PET-MAD-S 1.6+D3(BJ) (machine-learned potential) gives Sc2H2IBr3 (P3m1) a lowest optical phonon at the zone centre (negative if imaginary) of 21.90 cm⁻¹.

PBEsol+DMFT at 600 K with U = 4.5 eV, J = 0.93 eV and a fixed double counting predicts that Ca3LaNiTi2N6 (I4mm) (u: 4.5, j: 0.93, double counting: fixed, bands: pbesol, kelvin: 600) has a magnetic ions' share of the states at the poorer edge of the gap by DMFT, taken as 0 if there is no gap or a wide band sets it of 0.00 %.

HSE predicts that AuScSr2O6 (Fm-3m) has a lattice constant a of 8.022 Å, a density of 6.603 g/cm³, a mean distance to the nearest neighbour of 2.145 Å, a shortest distance from Sr to its first shell of neighbours of 2.836 Å and a longest distance from Sr to its first shell of neighbours of 2.836 Å.

r2SCAN+rVV10 predicts that YSrNaCl6 (P-31c) has an energy above hull of 37 meV/atom, a cohesive energy of 4.32 eV/atom and a density of 2.67 g/cm³.

r²SCAN predicts that Mg4Ni7Ge6 (Im-3m) has a volume of 13.8 Å³ per atom.

r²SCAN predicts that Zn3CoZr (P21/m) has a field gradient Vzz (Zr) of 4.30 ×10²¹ V/m², a field gradient's asymmetry (Zr) of 0.41, a quadrupole coupling size (Zr) of 18.3 MHz, a highest NQR line (Zr) of 5.31 MHz, a field gradient Vzz (Co) of 1.87 ×10²¹ V/m² and a field gradient's asymmetry (Co) of 0.34.

PET-OMat-S (machine-learned potential) gives Y2S2Te (P-3m1) an elastic constant C44 of 33.77 GPa, a Poisson's ratio (Hill average) of 0.336, a longitudinal speed of sound in a polycrystal of 4.375 km/s, a transverse speed of sound in a polycrystal of 2.176 km/s and an elastic Debye temperature of 243.2 K.

HSE gives Ga2Se5 (Pnn2) a volume of 26.8 Å³ per atom.

r²SCAN gives La5Ni2In (I4/mcm) an electrons per atom (filled shells, In 5s) of 1.2, a band centre from the Fermi level (filled shells, In 5s) of -5.40 eV, an electrons per atom (filled shells, In 5p) of 2.2 and a band centre from the Fermi level (filled shells, In 5p) of -1.21 eV.

r2SCAN+rVV10 gives CuLa2Te (Cmcm) an elastic constant (C44) of 21.4 GPa, an elastic constant (C55) of 46.0 GPa and an elastic constant (C66) of 13.8 GPa.

r²SCAN predicts that Bi2Rh2NbSc (Pmn21) has an elastic constant (C44) of 53.5 GPa, an elastic constant (C55) of 52.5 GPa and an elastic constant (C66) of 51.6 GPa.

the study of adsorption in HSE06+D4 (starting from r2SCAN's structures) predicts that the CrMgLa2O6 (021) surface (P-1) has an adsorption energy of CO by HSE06+D4 of -1.01 eV.